Computed values

| Compound | Symmetry | System | Method | Remark | Result |
|---|---|---|---|---|---|
| Rb<sub>3</sub>K<sub>3</sub>CrBr<sub>8</sub> | C2/m, no. 12 | - | r²SCAN+U+rVV10 | - | mean electron effective mass 9.40 electron masses |
| V<sub>2</sub>AlB<sub>6</sub> | P6/mmm, no. 191 | - | r²SCAN | metallic, and in good metals electrons carry most of the heat | bulk over shear modulus 1.16; longitudinal sound speed 10.7 km/s; transverse sound speed 6.75 km/s; mean sound speed 7.43 km/s; Debye temperature 1105 K; minimum lattice thermal conductivity 3.4 W/(m K) |
| Sc<sub>4</sub>InN<sub>3</sub> | P6<sub>3</sub>/mmc, no. 194 | - | r²SCAN | - | states at the Fermi level per eV per atom of its element (Sc 3d) 0.37; states at the Fermi level per eV per atom of its element (In 5s) 0.045; states at the Fermi level per eV per atom of its element (In 5p) 0.25; states at the Fermi level per eV per atom of its element (N 2p) 0.021 |
| ordered Si<sub>0.5</sub>Ge<sub>0.5</sub>O<sub>2</sub> | I-4m2, no. 119 | - | HSE06 | - | calculated band gap 5.60 eV |
| Rh$_2$NdP$_2$ | P4/nmm | neutral missing Rh atom, Wyckoff position 2a at (0.75, 0.25, 0), Rh-rich limit | r²SCAN | - | unrelaxed formation energy 1.86 eV; change of net moment without 4f moments 0.0 μB |
| fluorite-type AuGa<sub>2</sub> | - | - | BEEF-vdW | - | isotropic shear modulus 13.5 GPa; isotropic Young's modulus 37.4 GPa; isotropic Poisson's ratio 0.379; elastic constant C11 63.1 GPa; elastic constant C12 45.7 GPa; elastic constant C13 45.7 GPa |
| RuP<sub>3</sub>O<sub>9</sub> | P-1, no. 2 | - | r²SCAN | - | electron density of states mass 14 m_e; effective density of conduction states at 300 K 1.3e+21 per cm³; distance to the next conduction band of its spin 1.48 eV; distance to the conduction bottom of the other spin 0.03 eV; hole mass 14 m_e; hole density of states mass 8.7 m_e |
| POI<sub>3</sub> | Pmn2<sub>1</sub>, no. 31 | - | DD-PBE0 | - | calculated smallest direct gap 4.301 eV |
| BiCuSnS4 | Imma | - | r²SCAN | - | rms displacement at 298 K (Bi, a) 0.101 Å; rms displacement at 298 K (Bi, b) 0.121 Å; rms displacement at 298 K (Bi, c) 0.111 Å; rms displacement at 298 K (Cu, a) 0.166 Å; rms displacement at 298 K (Cu, b) 0.112 Å; rms displacement at 298 K (Cu, c) 0.131 Å |
| K3NaMg2Si2O8 | Pca21 | - | r²SCAN+rVV10 | - | formation energy -2.69 eV per atom |
| Ba<sub>2</sub>MnZn<sub>2</sub>P<sub>2</sub>O<sub>2</sub> | I4/mmm, no. 139 | lattice fixed to that of Ba<sub>2</sub>MnZn<sub>2</sub>As<sub>2</sub>O<sub>2</sub> | optB88-vdW | - | net magnetic moment 0.52 μB per atom |
| Mg<sub>5</sub>ZnO<sub>6</sub> | R32, no. 155 | -0.5% biaxial strain parallel to (0001) | r²SCAN | - | lattice constant a 5.989 Å; lattice constant c 12.67 Å; density 3.580 g/cm³; mean distance to the nearest neighbour 1.994 Å; shortest distance from Mg to its first shell of neighbours 1.992 Å; longest distance from Mg to its first shell of neighbours 2.112 Å |
| palladium thiophosphate | P-3m1, no. 164 | - | r²SCAN with spin–orbit coupling | - | undoped Seebeck coefficient (900 K) -360 μV/K |
| ZnIn<sub>3</sub>PTe<sub>4</sub> | P1, no. 1 | - | HSE06 | - | calculated smallest direct gap 1.585 eV |
| Na<sub>3</sub>BaNiBi<sub>5</sub> | P2<sub>1</sub>/m, no. 11 | without spin polarization | r²SCAN+rVV10 | - | volume 28.6 Å³ per atom |
| Hf<sub>8</sub>V | I4/mmm, no. 139 | - | PBEsol | - | density of states within about 0.2 eV of the Fermi level 1.541 states/eV per atom |
| rhombohedral Ga<sub>2</sub>O<sub>3</sub>(01-12)/monoclinic Y<sub>2</sub>MoO<sub>6</sub>(010) interface | - | - | r²SCAN+rVV10 with HSE06 band edges | - | valence offset (film less substrate) -0.343 eV; conduction offset (film less substrate) 0.961 eV |
| K<sub>4</sub>W<sub>3</sub>O<sub>10</sub> | I4/mmm, no. 139 | - | r²SCAN | - | net magnetic moment 0.00 μB per atom |
| Y<sub>3</sub>Ni<sub>4</sub>Zn<sub>2</sub> | C2/m, no. 12 | - | r²SCAN | metallic, and in good metals electrons carry most of the heat | bulk over shear modulus 2.93; longitudinal sound speed 4.67 km/s; transverse sound speed 2.26 km/s; mean sound speed 2.54 km/s; Debye temperature 291 K; minimum lattice thermal conductivity 0.76 W/(m K) |
| BaMgSn | P63/mmc | - | r²SCAN shifted to the HSE06 gap | - | refractive index at 589 nm (across c) 3.40; refractive index at 589 nm (along c) 2.86 |
| BaCrV<sub>2</sub>O<sub>8</sub> | P-3m1, no. 164 | - | r²SCAN+U shifted to the HSE06 gap | - | refractive index at 589 nm (across c) 2.20; refractive index at 589 nm (along c) 2.27 |
| ordered Mg<sub>0.25</sub>Cd<sub>0.75</sub>Se<sub>0.25</sub>Te<sub>0.75</sub> | P3m1, no. 156 | - | PET-MAD-S 1.6 (machine-learned potential) | - | lowest optical phonon at the zone centre (negative if imaginary) 20.49 cm⁻¹ |
| K<sub>2</sub>CdCrCl<sub>6</sub> | P2<sub>1</sub>/c, no. 14 | - | r²SCAN+U+rVV10 | - | mean Bader charge (K) 0.87 e; mean Bader charge (Cd) 1.21 e; mean Bader charge (Cr) 1.41 e; mean Bader charge (Cl) -0.73 e |
| KNaMnS3 | Cmcm | - | HSE06 | - | calculated gap of one spin 2.69 eV |